Na3SbO3 (space group I-43m, #217) / DFT (r2SCAN) / STH binding energy 0.41 eV / depth of the hole polaron level 1.08 eV
Rh2Ir intermetallic (space group P6_3/mmc, #194) / DFT (r2SCAN) / net magnetization 0.00 μ_B/atom
cobalt gallium germanide Co2Ga2Ge (space group P-3m1, #164) / DFT (r2SCAN) / volume per atom 13.3 Å³ per atom
TiTaW4 intermetallic (space group Cmmm, #65) / optB88-vdW / average DOS within approximately ±0.2 eV of the Fermi level 0.681 states/eV per atom